First-principles data

Crystal  Method  Height of the lowest X or L valley [eV]
Ga2AsSb at −2% strain  HSE with spin-orbit coupling, exact exchange interpolated by composition  0.0432